beta-Ge3N4 / r2SCAN / linear thermal expansion coefficient αa at 300 K: 1.5 10⁻⁶/K / αb (300 K): 1.5 10⁻⁶/K / axial thermal expansivity αc at 300 K: 2.0 10⁻⁶/K